When pyrochlore neodymium zirconium oxide is calculated with r²SCAN (remark: 4f moments left out), the magnetic moment is 0.00 μB/atom.
When InMgPtSc (space group F-43m) is calculated with r²SCAN, the bulk modulus is 99 GPa.
When CaCl6InSc (space group P-31c) is calculated with r2SCAN+rVV10, the electron effective mass is 3.10 m_e.
When HfS6Zr (space group Pm) is calculated with r2SCAN and r2SCAN+rVV10 (remark: signs depend on the cell's orientation), the Pockels coefficient (r33) is 1.42 pm/V, the Pockels coefficient (r42) is -0.39 pm/V, the Pockels coefficient (r13) is -0.10 pm/V, the Pockels coefficient (r31) is -0.09 pm/V, the Pockels coefficient (r53) is -0.08 pm/V and the Pockels coefficient (r11) is 0.05 pm/V.
When Ag2HgSe3SnTe (space group Cm) is calculated with r²SCAN, the electron-phonon coupling λ with 0.1 holes per atom in r2SCAN is 0.28, the logarithmic mean energy of the phonons that couple with 0.1 holes per atom in r2SCAN is 5.9 meV, the superconducting temperature by anisotropic theory with 0.1 holes per atom in r2SCAN is 0.0 K and the superconducting temperature with 0.1 holes per atom in r2SCAN is 0.0 K.
We ran r²SCAN on Nb25S48 (space group Cm) and found that its volume is 20.0 Å³/atom.
We ran r2SCAN+U shifted to the HSE06 gap on Ba2Cr2CuF14 (space group C2/c) and found that its refractive index at long wavelengths is 1.82, its electronic permittivity is 3.30, its refractive index at 589 nm is 4.20, its birefringence at long wavelengths is 0.288, its birefringence at 589 nm is 3.323 and its onset of direct absorption at 1 per μm is 2.12 eV.
We ran r2SCAN+rVV10 with HSE06 band edges on interstitial mercury in BeHgTe2 (space group I-42d) (under the most favorable growth conditions for the defect) (remark: further charges may be stable) and found that its formation energy with Fermi level in mid gap is 2.72 eV.